Computed values

Formula  Space group  Theory  Remark  Result
Pu3MgK4O12  Im-3m  r2SCAN+U  -  formation energy relative to the convex hull 54 meV atom⁻¹; D_calc 6.23 g/cm3
Pu2SeS2  Immm  r2SCAN+rVV10  -  formation energy relative to the convex hull 105 meV atom⁻¹; E_coh per atom 5.23 eV/atom; D_calc 7.05 g/cm3; formation energy per atom including spin-orbit coupling -1.950 eV/atom
HgIn2SnBr4  C2/m  r2SCAN+rVV10  -  formation energy relative to the convex hull 31 meV atom⁻¹; E_coh per atom 2.59 eV/atom; D_calc 5.78 g/cm3; formation energy per atom including spin-orbit coupling -0.643 eV/atom
BeRbBr3  C2/m  r2SCAN+rVV10  -  formation energy relative to the convex hull 0.0 meV atom⁻¹; E_coh per atom 3.37 eV/atom; D_calc 3.77 g/cm3
IrSr2NaO6  P2_1/c  DFT-r2SCAN  -  formation energy relative to the convex hull 0.0 meV atom⁻¹; E_coh per atom 4.84 eV/atom; D_calc 6.02 g/cm3; formation energy per atom including spin-orbit coupling -1.965 eV/atom
Au2PdF8  C2/m  r2SCAN+rVV10  -  formation energy relative to the convex hull 112 meV atom⁻¹; E_coh per atom 2.89 eV/atom; D_calc 6.95 g/cm3; formation energy per atom including spin-orbit coupling -1.156 eV/atom
Ga2K2As2O7  P-3m1  DFT-r2SCAN  -  formation energy relative to the convex hull 0.0 meV atom⁻¹; E_coh per atom 4.38 eV/atom; D_calc 3.55 g/cm3
KRb5F6  C2/m  DFT-r2SCAN  -  formation energy relative to the convex hull 4 meV atom⁻¹; E_coh per atom 3.70 eV/atom; D_calc 3.69 g/cm3
GaCoSm3S7  P6_3  DFT-r2SCAN  4f levels left out  formation energy relative to the convex hull 16 meV atom⁻¹; D_calc 5.23 g/cm3; net magnetisation without the 4f contribution 0.00 μB per formula unit
CuK3Rb2As2  P6_3/mmc  r2SCAN+rVV10  -  formation energy relative to the convex hull 34 meV atom⁻¹; E_coh per atom 2.26 eV/atom; D_calc 3.02 g/cm3
Sr2PH  P21/c  DFT-r2SCAN  -  formation energy relative to the convex hull 0.0 meV atom⁻¹; E_coh per atom 3.39 eV/atom; D_calc 3.46 g/cm3
BiYI6  C2  r2SCAN+rVV10  -  formation energy relative to the convex hull 4 meV atom⁻¹; E_coh per atom 3.02 eV/atom; D_calc 5.12 g/cm3; formation energy per atom including spin-orbit coupling -1.014 eV/atom
ZnV3P4O14  P2_1/c  r2SCAN+U  -  formation energy relative to the convex hull 71 meV atom⁻¹; D_calc 3.93 g/cm3
Ag2NaPSe4  I-42m  r2SCAN+rVV10  -  formation energy relative to the convex hull 32 meV atom⁻¹; E_coh per atom 3.10 eV/atom; D_calc 4.89 g/cm3
ZnHoAsO  P4/nmm  DFT-r2SCAN  4f levels left out  formation energy relative to the convex hull 0.0 meV atom⁻¹; D_calc 7.88 g/cm3
AlLiCs2H6  P-3m1  DFT-r2SCAN  -  formation energy relative to the convex hull 0.0 meV atom⁻¹; E_coh per atom 2.44 eV/atom; D_calc 3.13 g/cm3